Calculated properties

Task: estimate the r2SCAN+rVV10 result for C15H8OCl4 (P1).
Answer: electron DOS effective mass 4.0 m_e, effective DOS Nc (T = 300 K) 2e+20 cm^-3, energy offset of the second conduction band from the first 1.15 eV, mh* 7.3 m_e, effective hole mass for density of states calculations 5.7 m_e and effective density of states for holes at T = 300 K 3.4e+20 cm^-3